First-principles data

1. Ba6ZrO8 (Fm-3m): WC unit cell volume (Z = 4) 1230 Å³, volume per atom 20.49 Å³
2. Se2Si (P6_322): r²SCAN+D3(BJ)-ATM unit cell volume 402.0 Å³, number of atoms in the cell 12
3. HfMg3Y2 (P4/mmm): HSE06 hybrid DFT cell volume 152.1 Å³, number of atoms in the cell 6, volume per atom 25.36 Å³
4. GdKTe2 (R-3m): r2SCAN meta-GGA conventional cell volume (hexagonal axes) 436.0 Å³, number of atoms in the cell 12
5. AgBa2NiSb2 (P-6m2): MACE-MPA-0 (machine-learned potential) unit cell volume (Z = 1) 180.2 Å³, volume per atom 30.04 Å³
6. Ge7SiSn2 (Imm2): r2SCAN meta-GGA unit cell volume 496.0 Å³, number of formula units Z 2
7. Te2Y (P4/nmm): r2SCAN meta-GGA volume of the conventional unit cell 176.3 Å³, number of formula units Z 2, volume per atom 29.38 Å³
8. F24LiMn3Tl9 (Pmm2): r²SCAN+U unit cell volume 625.3 Å³, number of formula units Z 1
9. HgZnSe2 (P3m1): DFT-LDA unit cell volume 98.47 Å³, number of atoms in the cell 4
10. K6Te5 (C2/m): GGA-PBE unit-cell volume (Z = 2) 940.1 Å³
11. BrCdS2Sb (C2/m): PET-OMat-S+D3(BJ) (machine-learned potential) conventional cell volume 483.0 Å³, number of atoms in the cell 20
12. BaCl3Li (Imma): r2SCAN meta-GGA conventional cell volume 477.2 Å³, number of atoms in the cell 20, volume per atom 23.86 Å³
13. Ga2MgPd4Y (P4/mmm): r2SCAN meta-GGA unit-cell volume 131.2 Å³, number of atoms in the cell 8
14. AlAu4LaMg2 (R-3m): r2SCAN meta-GGA unit cell volume (hexagonal axes) 484.6 Å³, number of atoms in the cell 24
15. Ag4BiO4S4Sb3 (I4mm): SevenNet-l3i5+D3(BJ) (machine-learned potential) volume of the conventional unit cell (Z = 2) 537.9 Å³
16. S2Sn3Te4 (P3m1): rev-vdW-DF2 unit cell volume 258.0 Å³, number of atoms in the cell 9
17. Th3Co3Sn2Pb (Amm2): r2SCAN meta-GGA volume of the conventional unit cell (Z = 2) 384.5 Å³
18. In2LaSn2 (Cmcm): r2SCAN meta-GGA unit cell volume 547.2 Å³, number of atoms in the cell 20, volume per atom 27.36 Å³
19. MoS4W (Cm): r²SCAN+D3(BJ) volume of the unit cell 214.7 Å³, number of formula units Z 2
20. LiN2Tc (P6_3/mmc): r2SCAN meta-GGA unit cell volume (8 atoms) 72.16 Å³
21. Mg2CuIn3 (Cmcm): r2SCAN meta-GGA volume of the unit cell 510.2 Å³, number of atoms in the cell 24, volume per atom 21.26 Å³
22. Ge3NiY (Cmmm): PET-OMAD-S (machine-learned potential) cell volume (20 atoms) 350.6 Å³, volume per atom 17.53 Å³
23. Ra2AuTl (Pmma): GGA-PBEsol unit-cell volume (8 atoms) 301.1 Å³
24. half-Heusler PtSbSc: GGA-PBEsol cell volume (Z = 4) 250.9 Å³
25. La3Sn3Y2 (P6_3/mcm): r2SCAN meta-GGA volume of the conventional unit cell (16 atoms) 514.9 Å³
26. Al2SrTe4 (I422): r2SCAN meta-GGA cell volume V (Z = 2) 474.0 Å³, volume per atom 33.86 Å³
27. AgBSe2 (I-42d): HSE06+D3 cell volume V 292.2 Å³, number of atoms in the cell 16
28. Hf6C2N3 (P-31m): r2SCAN meta-GGA unit-cell volume (Z = 1) 142.9 Å³
29. S4Sr2Th (Cmmm): r2SCAN meta-GGA unit cell volume 438.8 Å³, number of atoms in the cell 14
30. pyrochlore O7Sn2Ta2: r2SCAN meta-GGA unit-cell volume 1201 Å³, number of atoms in the cell 88, volume per atom 13.65 Å³
31. BaBiPdSb (Cmcm): GGA-PBEsol unit cell volume 458.4 Å³, number of formula units Z 4
32. LuBiO4 (C2/c): HSE06+D3 volume of the conventional unit cell (24 atoms) 296.9 Å³